Calculated properties

According to DFT-r2SCAN, Co3 Fe3 Ga3 Hf1 Ti2 (Imm2, #44) has a mean atomic volume of 12 A^3/atom.
At the r2SCAN+rVV10 level, In1 K6 S4 (P63mc, #186) shows a mean atomic volume of 31 A^3/atom.